{"formula": "intermetallic Mg₈Rh₂In", "sg": "C2/m, No. 12", "xc": "r2SCAN", "Rh 4d contribution to N(E_F) in states per eV per Rh atom": 0.26, "In 5s contribution to N(E_F) in states per eV per In atom": 0.040, "In 5p contribution to N(E_F) in states per eV per In atom": 0.69}
{"formula": "HfTi₂Fe₄As₄ (hafnium titanium iron arsenide)", "sg": "Pm, No. 6", "xc": "r2SCAN", "Hf 5d contribution to N(E_F) in states per eV per Hf atom": 0.37, "Ti 3d contribution to N(E_F) in states per eV per Ti atom": 0.67, "Fe 3d contribution to N(E_F) in states per eV per Fe atom": 0.51, "As 4s contribution to N(E_F) in states per eV per As atom": 0.008, "As 4p contribution to N(E_F) in states per eV per As atom": 0.089}
{"formula": "intermetallic MgFe₂Rh₃", "sg": "P4/mmm, No. 123", "xc": "r2SCAN", "Fe 3d contribution to N(E_F) in states per eV per Fe atom": 0.057, "Rh 4d contribution to N(E_F) in states per eV per Rh atom": 0.089}
{"formula": "intermetallic V₁₂Pt₃Al", "sg": "Pmmm, No. 47", "xc": "r2SCAN", "V 3d contribution to N(E_F) in states per eV per V atom": 1.08, "Pt 5d contribution to N(E_F) in states per eV per Pt atom": 0.30, "Al 3p contribution to N(E_F) in states per eV per Al atom": 0.14}